First-principles data

1. Ca₈N (calcium nitride) in Fm-3m: DFT (r2SCAN) Drude plasma frequency 2.64 eV, RMS Fermi velocity 3.61 ×10⁵ m/s, electrical resistivity times electron MFP 28.8 ×10⁻¹⁶ Ω m², spin polarisation of the current -48 %
2. In₆SnBi intermetallic in P4/mmm: DFT (r2SCAN) Drude plasma frequency 7.74 eV, RMS Fermi velocity 11.6 ×10⁵ m/s, electrical resistivity times electron MFP 10.1 ×10⁻¹⁶ Ω m², smallest intraband plasma frequency 7.06 eV, ωp,max 8.06 eV, ρλ along the most favorable axis 9.57 ×10⁻¹⁶ Ω m²
3. Mg₂RhIr₂Zn₅ intermetallic in P4/mbm: DFT (r2SCAN) Drude plasma frequency 3.77 eV, RMS Fermi velocity 4.91 ×10⁵ m/s, electrical resistivity times electron MFP 18.7 ×10⁻¹⁶ Ω m², smallest intraband plasma frequency 2.79 eV, ωp,max 5.20 eV, ρλ along the most favorable axis 11.1 ×10⁻¹⁶ Ω m²
4. Zr₄GeTe₅ in C2/m: r²SCAN+rVV10 Drude plasma frequency 2.72 eV, RMS Fermi velocity 4.43 ×10⁵ m/s, electrical resistivity times electron MFP 31.4 ×10⁻¹⁶ Ω m², smallest intraband plasma frequency 1.51 eV, ωp,max 3.31 eV, ρλ along the most favorable axis 23.2 ×10⁻¹⁶ Ω m²
5. Hf₂Be₁₇ intermetallic in R-3m: DFT (r2SCAN) Drude plasma frequency 4.14 eV, RMS Fermi velocity 6.20 ×10⁵ m/s, electrical resistivity times electron MFP 18.7 ×10⁻¹⁶ Ω m², smallest intraband plasma frequency 4.07 eV, ωp,max 4.18 eV, ρλ along the most favorable axis 18.5 ×10⁻¹⁶ Ω m²
6. MnNiIr₂ intermetallic in I4/mmm: DFT (r2SCAN) Drude plasma frequency 4.99 eV, RMS Fermi velocity 4.07 ×10⁵ m/s, electrical resistivity times electron MFP 9.10 ×10⁻¹⁶ Ω m², smallest intraband plasma frequency 3.74 eV, ωp,max 5.50 eV, ρλ along the most favorable axis 7.81 ×10⁻¹⁶ Ω m²
7. MgTi₅Pd₆ intermetallic in Immm: DFT (r2SCAN) Drude plasma frequency 2.74 eV, RMS Fermi velocity 2.46 ×10⁵ m/s, electrical resistivity times electron MFP 18.7 ×10⁻¹⁶ Ω m², smallest intraband plasma frequency 2.27 eV, ωp,max 2.97 eV, ρλ along the most favorable axis 15.5 ×10⁻¹⁶ Ω m²
8. Au₂GeTe in R-3m: DFT (r2SCAN) Drude plasma frequency 7.47 eV, RMS Fermi velocity 10.1 ×10⁵ m/s, electrical resistivity times electron MFP 9.93 ×10⁻¹⁶ Ω m², smallest intraband plasma frequency 7.23 eV, ωp,max 7.59 eV, ρλ along the most favorable axis 9.72 ×10⁻¹⁶ Ω m²
9. 1H-CaAlSi: DFT (r2SCAN) Drude plasma frequency 4.33 eV, RMS Fermi velocity 7.07 ×10⁵ m/s, electrical resistivity times electron MFP 19.0 ×10⁻¹⁶ Ω m², smallest intraband plasma frequency 3.53 eV, ωp,max 4.68 eV, ρλ along the most favorable axis 16.5 ×10⁻¹⁶ Ω m²
10. Y2FeGa8 in P4/mmm: DFT (r2SCAN) Drude plasma frequency 3.67 eV, RMS Fermi velocity 5.45 ×10⁵ m/s, electrical resistivity times electron MFP 21.5 ×10⁻¹⁶ Ω m², smallest intraband plasma frequency 3.55 eV, ωp,max 3.72 eV, ρλ along the most favorable axis 20.7 ×10⁻¹⁶ Ω m²
11. Zr₃NiIrPdAl₃ in P-6: DFT (r2SCAN) Drude plasma frequency 2.97 eV, RMS Fermi velocity 4.20 ×10⁵ m/s, electrical resistivity times electron MFP 26.4 ×10⁻¹⁶ Ω m², smallest intraband plasma frequency 1.02 eV, ωp,max 4.94 eV, ρλ along the most favorable axis 10.0 ×10⁻¹⁶ Ω m²
12. ZrTiIr₂ intermetallic in Cmcm: DFT (r2SCAN) Drude plasma frequency 3.06 eV, RMS Fermi velocity 3.86 ×10⁵ m/s, electrical resistivity times electron MFP 22.4 ×10⁻¹⁶ Ω m², smallest intraband plasma frequency 1.55 eV, ωp,max 4.17 eV, ρλ along the most favorable axis 11.6 ×10⁻¹⁶ Ω m²
13. Mo₂Rh₃Ir₃ intermetallic in Amm2: DFT (r2SCAN) Drude plasma frequency 4.81 eV, RMS Fermi velocity 4.36 ×10⁵ m/s, electrical resistivity times electron MFP 10.1 ×10⁻¹⁶ Ω m², smallest intraband plasma frequency 4.34 eV, ωp,max 5.03 eV, ρλ along the most favorable axis 9.54 ×10⁻¹⁶ Ω m²
14. TiPd3Pt4 in I4/mmm: DFT (r2SCAN) Drude plasma frequency 4.15 eV, RMS Fermi velocity 3.03 ×10⁵ m/s, electrical resistivity times electron MFP 11.5 ×10⁻¹⁶ Ω m², smallest intraband plasma frequency 2.66 eV, ωp,max 4.72 eV, ρλ along the most favorable axis 9.50 ×10⁻¹⁶ Ω m²
15. Sr₃PtGe₃ (strontium platinum germanide) in C2/m: DFT (r2SCAN) Drude plasma frequency 2.86 eV, RMS Fermi velocity 4.87 ×10⁵ m/s, electrical resistivity times electron MFP 31.7 ×10⁻¹⁶ Ω m², smallest intraband plasma frequency 1.63 eV, ωp,max 3.75 eV, ρλ along the most favorable axis 19.0 ×10⁻¹⁶ Ω m²
16. Ca₂Cu₃ZnGe₄ (calcium copper zinc germanide) in P-4m2: DFT (r2SCAN) Drude plasma frequency 5.21 eV, RMS Fermi velocity 7.63 ×10⁵ m/s, electrical resistivity times electron MFP 14.3 ×10⁻¹⁶ Ω m², smallest intraband plasma frequency 3.94 eV, ωp,max 5.74 eV, ρλ along the most favorable axis 11.9 ×10⁻¹⁶ Ω m²
17. Hf₄Pd₃Pt intermetallic in Pm: DFT (r2SCAN) Drude plasma frequency 2.93 eV, RMS Fermi velocity 3.07 ×10⁵ m/s, electrical resistivity times electron MFP 19.0 ×10⁻¹⁶ Ω m², smallest intraband plasma frequency 2.85 eV, ωp,max 2.96 eV, ρλ along the most favorable axis 18.8 ×10⁻¹⁶ Ω m²
18. CaPt2In2 in P21/m: DFT (r2SCAN) Drude plasma frequency 4.46 eV, RMS Fermi velocity 6.64 ×10⁵ m/s, electrical resistivity times electron MFP 17.4 ×10⁻¹⁶ Ω m², smallest intraband plasma frequency 2.85 eV, ωp,max 5.13 eV, ρλ along the most favorable axis 13.6 ×10⁻¹⁶ Ω m²
19. YTa₂Co₉ intermetallic in R-3m: DFT (r2SCAN) Drude plasma frequency 2.52 eV, RMS Fermi velocity 1.72 ×10⁵ m/s, electrical resistivity times electron MFP 15.9 ×10⁻¹⁶ Ω m², smallest intraband plasma frequency 2.41 eV, ωp,max 2.58 eV, ρλ along the most favorable axis 14.9 ×10⁻¹⁶ Ω m²
20. ErPtAl intermetallic in Pnma: DFT (r2SCAN) Drude plasma frequency 3.71 eV, RMS Fermi velocity 4.96 ×10⁵ m/s, electrical resistivity times electron MFP 19.5 ×10⁻¹⁶ Ω m², smallest intraband plasma frequency 2.95 eV, ωp,max 4.04 eV, ρλ along the most favorable axis 16.6 ×10⁻¹⁶ Ω m²
21. TiPdAg₂ intermetallic in P4mm: DFT (r2SCAN) Drude plasma frequency 3.95 eV, RMS Fermi velocity 4.04 ×10⁵ m/s, electrical resistivity times electron MFP 14.2 ×10⁻¹⁶ Ω m², smallest intraband plasma frequency 3.92 eV, ωp,max 4.01 eV, ρλ along the most favorable axis 13.3 ×10⁻¹⁶ Ω m²
22. Mo2Ga2C in P63/mmc: DFT (r2SCAN) Drude plasma frequency 3.57 eV, RMS Fermi velocity 4.50 ×10⁵ m/s, electrical resistivity times electron MFP 18.2 ×10⁻¹⁶ Ω m², smallest intraband plasma frequency 1.48 eV, ωp,max 4.25 eV, ρλ along the most favorable axis 13.2 ×10⁻¹⁶ Ω m²
23. LaNb₆Sn₆ intermetallic in Immm: DFT (r2SCAN) Drude plasma frequency 2.31 eV, RMS Fermi velocity 3.77 ×10⁵ m/s, electrical resistivity times electron MFP 37.1 ×10⁻¹⁶ Ω m², smallest intraband plasma frequency 2.07 eV, ωp,max 2.43 eV, ρλ along the most favorable axis 35.1 ×10⁻¹⁶ Ω m²
24. Pt₄B (platinum boride) in I4₁/amd: DFT (r2SCAN) Drude plasma frequency 5.59 eV, RMS Fermi velocity 6.24 ×10⁵ m/s, electrical resistivity times electron MFP 10.8 ×10⁻¹⁶ Ω m², smallest intraband plasma frequency 5.29 eV, ωp,max 6.15 eV, ρλ along the most favorable axis 8.93 ×10⁻¹⁶ Ω m²
25. LaNi₂Ir intermetallic in R3m: DFT (r2SCAN) Drude plasma frequency 3.51 eV, RMS Fermi velocity 3.64 ×10⁵ m/s, electrical resistivity times electron MFP 15.8 ×10⁻¹⁶ Ω m², smallest intraband plasma frequency 2.34 eV, ωp,max 3.97 eV, ρλ along the most favorable axis 12.8 ×10⁻¹⁶ Ω m²
26. Ba2AgIrO6 in Fm-3m: DFT (r2SCAN) Drude plasma frequency 2.85 eV, RMS Fermi velocity 2.70 ×10⁵ m/s, electrical resistivity times electron MFP 24.9 ×10⁻¹⁶ Ω m², spin polarisation of the current -84 %
27. In₂Al intermetallic in C2/c: DFT (r2SCAN) Drude plasma frequency 8.75 eV, RMS Fermi velocity 13.1 ×10⁵ m/s, electrical resistivity times electron MFP 8.71 ×10⁻¹⁶ Ω m², smallest intraband plasma frequency 8.66 eV, ωp,max 8.87 eV, ρλ along the most favorable axis 8.64 ×10⁻¹⁶ Ω m²
28. CoIr₂Ge₄ (cobalt iridium germanide) in C2/m: DFT (r2SCAN) Drude plasma frequency 4.14 eV, RMS Fermi velocity 4.80 ×10⁵ m/s, electrical resistivity times electron MFP 15.0 ×10⁻¹⁶ Ω m², smallest intraband plasma frequency 2.73 eV, ωp,max 5.70 eV, ρλ along the most favorable axis 8.65 ×10⁻¹⁶ Ω m²
29. RhRuO₄ (rhodium ruthenium oxide) in Cmmm: DFT (r2SCAN) Drude plasma frequency 1.92 eV, RMS Fermi velocity 2.58 ×10⁵ m/s, electrical resistivity times electron MFP 40.2 ×10⁻¹⁶ Ω m², smallest intraband plasma frequency 1.19 eV, ωp,max 2.77 eV, ρλ along the most favorable axis 25.3 ×10⁻¹⁶ Ω m²
30. Zr₃NiBi intermetallic in P2₁/m: DFT (r2SCAN) Drude plasma frequency 2.25 eV, RMS Fermi velocity 2.68 ×10⁵ m/s, electrical resistivity times electron MFP 27.6 ×10⁻¹⁶ Ω m², smallest intraband plasma frequency 1.64 eV, ωp,max 2.92 eV, ρλ along the most favorable axis 17.1 ×10⁻¹⁶ Ω m²
31. Au2MnGe in Pmma: DFT (r2SCAN) Drude plasma frequency 4.51 eV, RMS Fermi velocity 6.28 ×10⁵ m/s, electrical resistivity times electron MFP 16.5 ×10⁻¹⁶ Ω m², smallest intraband plasma frequency 3.53 eV, ωp,max 5.34 eV, ρλ along the most favorable axis 12.7 ×10⁻¹⁶ Ω m²
32. HfTiAuN in Cmcm: DFT (r2SCAN) Drude plasma frequency 3.18 eV, RMS Fermi velocity 4.46 ×10⁵ m/s, electrical resistivity times electron MFP 23.7 ×10⁻¹⁶ Ω m², smallest intraband plasma frequency 2.33 eV, ωp,max 3.89 eV, ρλ along the most favorable axis 17.3 ×10⁻¹⁶ Ω m²